DFT results

FeTaO4 (Cmm2) / LDA+U (remark: not the ground state) / net magnetic moment 5.00 μB per formula unit
EuPdZn (Pnma) / r2SCAN / net magnetic moment 7.12 μB per formula unit